First-principles data

| crystal | symmetry | method | spectral width of the hyperbolic regime [eV] | average interband ε₂ between 800 and 2500 nm |
|---|---|---|---|---|
| tetragonal Mg3Rh4Sn | P4/mmm, #123 | r²SCAN | 0.00 | 19 |
| monoclinic La2C2S | C2/c, #15 | r²SCAN | 0.74 | 13 |
| tetragonal YIr2Ga2 | I4/mmm, #139 | r²SCAN | 0.00 | 28 |
| tetragonal Rh3PdAl4 | P4/mmm, #123 | r²SCAN | 0.00 | 31 |
| tetragonal Ca2NiPd3Ge4 | P-4m2, #115 | r²SCAN | 0.00 | 38 |
| Mg2RhHg2 | I4/mmm | r²SCAN | 0.00 | 36 |
| orthorhombic SrAg2 | Imma, #74 | r²SCAN | 0.00 | 25 |
| orthorhombic V6MoIr | Amm2, #38 | r²SCAN | 0.00 | 57 |
| orthorhombic BaAg | Pnma, #62 | r²SCAN | 0.00 | 30 |
| orthorhombic LiPd6Be5 | Immm, #71 | r²SCAN | 0.00 | 26 |
| WGe2 | I4/mmm | r²SCAN | 0.00 | 4.2 |
| Zr5Zn2 | C2/c | r²SCAN | 0.00 | 46 |
| La6AsSe3S2 | C2/m | r²SCAN+rVV10 | 0.00 | 12 |
| LaRh3Bi2 | P21/m | r²SCAN | 0.00 | 32 |
| orthorhombic Sr3Cu4Sn4 | Immm, #71 | r²SCAN | 0.00 | 23 |
| Pt2ZnGa | P4/mmm | r²SCAN | 0.00 | 11 |
| Ni5AuZn4 | P4/mmm | r²SCAN | 0.00 | 35 |
| tetragonal LaPdPtGa2 | P4/nmm, #129 | r²SCAN | 0.00 | 42 |
| tetragonal SrCu3Si | P4/nmm, #129 | r²SCAN | 0.00 | 15 |
| hexagonal Mg3Au | P63/mmc, #194 | r²SCAN | 0.00 | 22 |
| tetragonal Mg2AlSi2 | P4/mbm, #127 | r²SCAN | 0.05 | 17 |
| tetragonal Au6AlBi | P4/mmm, #123 | r²SCAN | 0.00 | 61 |
| hexagonal Ba3PtIn3Sn2 | P-62m, #189 | r²SCAN | 0.00 | 30 |
| tetragonal Mn2Ni9As | P4/mmm, #123 | r²SCAN | 0.00 | 39 |
| monoclinic Li5Mg2Ag5 | C2/m, #12 | r²SCAN | 0.00 | 37 |
| tetragonal MgNiRh2N | P4/mmm, #123 | r²SCAN | 0.00 | 42 |
| hexagonal CeNi2Al3 | P6/mmm, #191 | r²SCAN | 0.00 | 36 |
| tetragonal SrRh2SnAs | P4/nmm, #129 | r²SCAN | 0.00 | 32 |
| tetragonal La2PtZn7 | P-4m2, #115 | r²SCAN | 0.00 | 44 |
| rhombohedral Mg3Sn4 | R-3m, #166 | r²SCAN | 0.00 | 19 |
| orthorhombic Mg6IrIn2 | Immm, #71 | r²SCAN | 0.00 | 34 |
| SrCa8Pd6 | R-3 | r²SCAN | 0.00 | 36 |